Q: What does r2SCAN meta-GGA give for BaLaFe8 (P-3m1, #164) (remark: the magnetic order is undecided)?
A: The magnetic moment is 0.00 μB/atom.

Q: What does r2SCAN meta-GGA give for LiAuGeO4 (Imma)?
A: The magnetic moment is 0.00 μB/atom.

Task: estimate the r2SCAN0 result for RaBa2Cl6 (P-62m, #189).
Answer: magnetic moment 0.00 μB/atom

Task: estimate the r2SCAN+rVV10 result for Li2BaMg2Ge2 (R-3m).
Answer: magnetic moment 0.00 μB/atom

Task: estimate the r2SCAN+rVV10 result for K2SiAs2 (Ibam).
Answer: magnetic moment 0.00 μB/atom

Task: estimate the r2SCAN+rVV10 result for Cs3BAs2 (Immm, #71).
Answer: magnetic moment 0.00 μB/atom

Q: What does DFT (PBE) give for Sc2NH (R-3m, #166)?
A: The magnetic moment is 0.00 μB/atom.

Q: What does r2SCAN meta-GGA give for AlAsO4 (Cmmm, #65)?
A: The magnetic moment is 0.00 μB/atom.

Q: What does r2SCAN meta-GGA give for NbP3O10 (P21, #4)?
A: The magnetic moment is 0.00 μB/atom.

Q: What does r2SCAN meta-GGA give for Li3Mg2OsO6 (C2/m)?
A: The magnetic moment is 0.00 μB/atom.

Q: What does HSE06 hybrid DFT give for zincblende GaN (F-43m, #216)?
A: The magnetic moment is 0.00 μB/atom.

Task: estimate the DFT (PBE) result for GdPd2Ge2 (I4/mmm, #139).
Answer: magnetic moment 0.00 μB/atom